| Compound | Symmetry | System | Theory | Remark | Result |
|---|---|---|---|---|---|
| Mg2Cu3Si | P63/mmc | - | DFT-r2SCAN | - | distance between the nearest copper and silicon atoms 2.44 Å; distance between the nearest magnesium and copper atoms 2.81 Å |
| rhombohedral Ca4PtO6 | R-3c | - | DFT-r2SCAN | - | modulus of elasticity in shear 56 GPa; elastic modulus (E) 145 GPa |
| Pm-3m ZrRh3(111)/R-3m Sb(0001) | - | - | r2SCAN+rVV10 | - | work of separation W_sep 2.44 J m-2; shortest film–substrate distance 2.56 Å; interfacial contact potential 0.187 eV |
| tetragonal MgCdSn2As4 | I-4 | - | r2SCAN+rVV10 | - | CBM effective mass 0.06 m0 |
| non-crystalline O66.67Zr33.33 | - | Pd_Zr defect, site-averaged | DFT-HSE06 | this method missed its lab check; a learned potential made the glass; often inside a band | vertical level position in the gap measured from EV, charge change -2 to -3 5.17 eV; vertical defect level below Ec, charge state -2 to -3 0.04 eV |
| hexagonal ZrMn6GaGe5 | P-6m2 | - | DFT-r2SCAN | - | mean net atomic charge of Zr from Bader analysis 1.55 e; mean net atomic charge of Mn from Bader analysis 0.23 e; mean net atomic charge of Ga from Bader analysis -0.53 e; mean net atomic charge of Ge from Bader analysis -0.48 e |
| orthorhombic Ti5Ir | Cmmm | - | DFT-PBEsol | - | compression modulus 147 GPa |
| R-3m Ca2Pt3O8(0001)/P-3m1 MgCl2(0001) | - | - | r2SCAN+rVV10 | - | work of separation W_sep 0.288 J m-2; shortest film–substrate distance 3.15 Å; interface dipole barrier -0.0791 eV |
| cubic LiBa2NbO6 | Fm-3m | - | MACE-MPA-0 (machine-learned potential) | - | lowest Γ-point phonon frequency excluding acoustic modes (imaginary reported as negative) -46.36 cm^-1 |
| orthorhombic Sr2LaTaN4 | Pmn21 | - | DFT-r2SCAN | - | abs(CQ) for La 36.1 MHz; highest nuclear quadrupole resonance frequency of lanthanum 7.15 MHz; Ta-site Vzz 19.4 ×10²¹ V/m²; EFG asymmetry parameter η at the Ta site 0.39; abs(CQ) for Ta 1486 MHz; highest nuclear quadrupole resonance frequency of tantalum 314 MHz |
| trigonal Pb2(BO3)Br | P321 | Se_Br defect, at the defect's most favorable μ limit | r2SCAN with HSE06 band edges | - | formation energy for EF in the middle of the band gap 0.44 eV |
| tetragonal Zr4TaN4 | I4/m | - | DFT-r2SCAN | - | electronic DOS in a window of about ±0.2 eV centered on the Fermi energy 0.286 states/eV per atom |
| hexagonal Mn2SbTe | P-6m2 | double counting: fixed, bands: r2scan, kelvin: 600, wavelength: 5000 | r2SCAN+DMFT at 600 K with no U on the anions and a fixed double counting | - | paramagnetic gap from the DMFT optics calculation 0.0 eV; reflectance at a wavelength of 5000 nm from dynamical mean-field theory 79 %; absorption coefficient at a wavelength of 5000 nm from dynamical mean-field theory 21.0 per μm; ∫σ_DMFT(ω)dω/∫σ_band(ω)dω for ħω below 0.5 eV 73 %; flat-surface solar absorptivity calculated by DMFT 44 %; light transmittance τv (metal film, thickness 10 nm, DMFT) 31 % |
| YBO3 | R-3c | - | HSE06+BSE | - | binding energy of the first direct exciton 0.915 eV; optical gap (lowest bright exciton) 6.165 eV; spectral reflectance at 589 nm 9.199 %; index of refraction at 589 nm 1.871 |
| In(SO4)(OH) | C2/c | - | DFT-r2SCAN | - | density of states effective mass for electrons 0.46 m0; electron effective density of states (Nc) at 300 K 7.9e+18 cm⁻³; energy distance from the lowest conduction band to the next 3.20 eV; effective mass of holes 2.1 m0; hole density-of-states effective mass 2.3 m0; Nv at 300 K 8.7e+19 cm⁻³ |
| wurtzite-stannite Cu2HgSiS4 | - | Ca_Cu defect, sublattice concentration 1/8 | DFT-r2SCAN | - | calculated largest Eg near the Fermi energy 0.526 eV; calculated HOMO-LUMO energy gap ΔEHL 0.000 eV |
| rhombohedral BeHg2ZnTe4 | R3m | - | DFT-r2SCAN | - | lattice parameter a 4.393 Å; unit-cell parameter c 43.68 Å; density 6.727 g/cc; nearest-neighbor distance averaged over all atoms 2.640 Å; minimum first-shell coordination distance d_min of Te 2.437 Å; maximum first-shell Te–neighbour separation r_max 2.804 Å |
| orthorhombic ScGaS3 | Pnma | - | DFT-HSE06 | - | calculated band gap 3.03 eV |
| tetragonal Mg6InAl | P4/mmm | - | DFT-r2SCAN | - | lattice parameter a 4.400 Å; unit-cell parameter c 8.818 Å; density 2.798 g/cc; nearest-neighbor distance averaged over all atoms 3.079 Å |
| monoclinic BaRhBi | C2/m | - | r2SCAN+rVV10 | - | Ba 5d projected DOS at the Fermi level (states/eV per Ba atom) 0.17; Rh 4d projected DOS at the Fermi level (states/eV per Rh atom) 0.46; Bi 6s projected DOS at the Fermi level (states/eV per Bi atom) 0.023; Bi 6p projected DOS at the Fermi level (states/eV per Bi atom) 0.41 |
| tetragonal LiTl2AgS4 | I-4 | - | r2SCAN+rVV10 | - | energy above hull (E_hull) 12 meV atom⁻¹; cohesive energy of the solid 3.20 eV per atom; density 5.57 g/cc; formation energy per atom including spin-orbit coupling -0.469 eV per atom |
| trigonal BaLa2ThO6 | P-3m1 | temperature: 300 | Boltzmann equation in PET-MAD, on a structure that the potential relaxed and DFT didn't | - | direction-averaged lattice thermal conductivity at 300 K from the phonon BTE with a machine-learning interatomic potential 2.57 W/m·K; maximum directional lattice thermal conductivity κ_lat at T = 300 K (BTE with MLIP force constants) 2.84 W/m·K; lowest principal lattice thermal conductivity (LTC) at 300 K from a phonon BTE calculation with a machine learning potential (MLP) 2.03 W/m·K; anisotropy factor κ_lat(max)/κ_lat(min) at T = 300 K from the BTE with MLIP force constants 1.40; orientation-averaged phonon thermal conductivity at 300 K excluding phonon-isotope scattering (BTE with MLIP force constants) 2.58 W/m·K; average phonon broadening relative to mode frequency at 300 K from the BTE with a machine-learning force field 4.30 % |
| I-42m Ag2BaGeS4(100) covered by P-3m1 ZrTe2(0001) | - | - | r2SCAN+rVV10 with HSE06 band edges | this method failed a lab check: a barrier's change between two metals on one substrate | n-type barrier height 1.21 eV; p-type barrier height 0.42 eV |
| tetragonal Sr2CuAu3Sn4 | P-4m2 | - | DFT-r2SCAN | - | density 8.85 g/cc |
| non-crystalline Ge33.33O66.67 | - | Mo_Ge defect, averaged over sites, EF = E_VBM, chemical potentials from bcc Mo and elemental Ge | DFT-r2SCAN | the same calculation in HSE06 failed its lab check; a learned potential made the glass | formation energy of the defect with charge +2 -3.74 eV; formation energy of the defect with charge +1 -2.39 eV; formation energy of the defect with charge 0 0.47 eV; formation energy of the defect with charge -1 4.41 eV |
| orthorhombic TlAlSiO4 | Pnma | P_Si defect | DFT-HSE06 | - | (0/+) charge transition level above the VBM 4.78 eV; (0/+) charge transition level below the CBM 0.04 eV |
| tetragonal CaNiAs2 | I4/mmm | - | DFT-r2SCAN | - | distance between the nearest nickel and arsenic atoms 2.33 Å; As–As nearest-neighbor distance 2.80 Å; distance between the nearest calcium and arsenic atoms 3.04 Å |
| K2LiUTe4 | P2/m | - | r2SCAN+rVV10 shifted to the HSE06 gap | - | refractive index in the long-wavelength limit 2.74; high-frequency dielectric constant ε∞ 7.52; index of refraction at 589 nm 2.65; static electronic birefringence 0.499; birefringence at a wavelength of 589 nm 0.508; direct optical absorption onset E_onset at 1 μm⁻¹ 1.07 eV |
| monoclinic Pd8AgAu | P2/m | - | SevenNet-0 (machine-learned potential) | - | GH 39.26 GPa; modulus of elasticity (Hill average) 108.7 GPa; Poisson's ratio νH in the Hill approximation 0.384; aggregate compressional wave velocity VP 4.161 km/s; S-wave velocity of the polycrystalline material 1.805 km/s; ΘD (elastic) 241.2 K |
| tetragonal NaVWI6 | P42/m | - | r2SCAN+U+rVV10 | - | V/N 35.0 Å³ per atom |
| monoclinic MgBiAsO4 | Cm | - | DFT-r2SCAN | - | density 6.137 g/cc; nearest-neighbor distance averaged over all atoms 1.984 Å; lattice parameter a 10.15 Å; b 3.220 Å; unit-cell parameter c 6.752 Å; β (conventional cell) 114.1 ° |
| orthorhombic ZnBe2S3 | Fdd2 | (010) surface plane, terminated by ZnBeS2 over S, from the bulk band edges | DFT-HSE06 | - | surface IP 6.83 eV |